Simulation summary

compound & space group & case & theory & remark & result \\
\hline
B2AsSb & R3m & - & DFT-LDA & - & electron band mass 0.30 m_0 \\
GaBP2 & P-4m2 & (001) biaxial strain, ε = -1.5% & PBEsol on HSE06 bands+SOC & doubtful & mean μe in the strained plane at 300 K 940.3 cm2/V·s; p-type carrier mobility at 300 K, perpendicular to the plane of applied strain 744.4 cm2/V·s \\
CrTiO5 & P4/n & - & r²SCAN+rVV10 & - & energy above the lowest-energy combination of other phases 33 meV per atom \\
Nb3Ru5B2 & P4/mbm & - & r²SCAN & - & density 10.08 g/cc; energy above the lowest-energy combination of other phases -57 meV per atom; cohesive energy per atom 6.83 eV per atom; N(EF) 0.20 per eV per atom \\